Calculated properties

BaYAu2 (space group P4/mmm) was studied in DFT (r2SCAN), where its absorption of a small sphere in water (400 to 700 nm) equals 25 μm²/μm³ and its absorption of a small sphere in water (700 to 1350 nm) equals 9.4 μm²/μm³. the Zr-Pd-Al compound ZrPd₆Al (space group P4/mmm, no. 123) was studied in DFT (r2SCAN), where its absorption of a small sphere in water (400 to 700 nm) equals 10 μm²/μm³ and its absorption of a small sphere in water (700 to 1350 nm) equals 3.0 μm²/μm³. Within DFT (r2SCAN), the La-Cu-Sn compound La₂Cu₂Sn (space group Cmmm, no. 65) is found to have an absorption of a small sphere in water (400 to 700 nm) of 18 μm²/μm³ and an absorption of a small sphere in water (700 to 1350 nm) of 7.3 μm²/μm³. Within r2SCAN+rVV10, RbAl₂Br₈ (rubidium aluminum bromide) (space group C2/m, no. 12) is found to have an absorption of a small sphere in water (400 to 700 nm) of 0.91 μm²/μm³ and an absorption of a small sphere in water (700 to 1350 nm) of 17 μm²/μm³. Within DFT (r2SCAN), Rh₃S₈ (rhodium sulfide) (space group R-3, no. 148) is found to have an absorption of a small sphere in water (400 to 700 nm) of 11 μm²/μm³ and an absorption of a small sphere in water (700 to 1350 nm) of 2.3 μm²/μm³. the Ag-In-Ga compound Ag₂In₈Ga₃ (space group Cmmm, no. 65) was studied in DFT (r2SCAN), where its absorption of a small sphere in water (400 to 700 nm) equals 6.0 μm²/μm³ and its absorption of a small sphere in water (700 to 1350 nm) equals 1.5 μm²/μm³. the Nb-W compound Nb₁₁W₅ (space group Pm-3m, no. 221) was studied in DFT (r2SCAN), where its absorption of a small sphere in water (400 to 700 nm) equals 12 μm²/μm³ and its absorption of a small sphere in water (700 to 1350 nm) equals 4.5 μm²/μm³. Within DFT (r2SCAN), the Mn-Co compound MnCo₂ (space group I4/mmm, no. 139) is found to have an absorption of a small sphere in water (400 to 700 nm) of 14 μm²/μm³ and an absorption of a small sphere in water (700 to 1350 nm) of 5.7 μm²/μm³. SrAu2Ge (space group Cmcm) was studied in DFT (r2SCAN), where its absorption of a small sphere in water (400 to 700 nm) equals 14 μm²/μm³ and its absorption of a small sphere in water (700 to 1350 nm) equals 5.9 μm²/μm³. Within DFT (r2SCAN), the Y-Zn-In compound Y₃Zn₂In₂ (space group C2/m, no. 12) is found to have an absorption of a small sphere in water (400 to 700 nm) of 24 μm²/μm³ and an absorption of a small sphere in water (700 to 1350 nm) of 6.6 μm²/μm³. the Ta-Fe-Ru compound Ta₅FeRu₄ (space group P4/mmm, no. 123) was studied in DFT (r2SCAN), where its absorption of a small sphere in water (400 to 700 nm) equals 8.9 μm²/μm³ and its absorption of a small sphere in water (700 to 1350 nm) equals 4.7 μm²/μm³. Within DFT (r2SCAN), La2Pt4GaP3 (space group P-4m2) is found to have an absorption of a small sphere in water (400 to 700 nm) of 15 μm²/μm³ and an absorption of a small sphere in water (700 to 1350 nm) of 8.8 μm²/μm³. MoNiP (molybdenum nickel phosphide) (space group P-62m, no. 189) was studied in DFT (r2SCAN), where its absorption of a small sphere in water (400 to 700 nm) equals 11 μm²/μm³ and its absorption of a small sphere in water (700 to 1350 nm) equals 4.1 μm²/μm³. the Mg-Ir-Ga compound MgIr₂Ga (space group P4/mmm, no. 123) was studied in DFT (r2SCAN), where its absorption of a small sphere in water (400 to 700 nm) equals 17 μm²/μm³ and its absorption of a small sphere in water (700 to 1350 nm) equals 9.5 μm²/μm³. Within DFT (r2SCAN), SrPd2In (space group Pmma) is found to have an absorption of a small sphere in water (400 to 700 nm) of 24 μm²/μm³ and an absorption of a small sphere in water (700 to 1350 nm) of 5.8 μm²/μm³. Within DFT (r2SCAN), the Sr-Au-Zn compound Sr₂Au₆Zn₃ (space group R-3c, no. 167) is found to have an absorption of a small sphere in water (400 to 700 nm) of 23 μm²/μm³ and an absorption of a small sphere in water (700 to 1350 nm) of 5.8 μm²/μm³.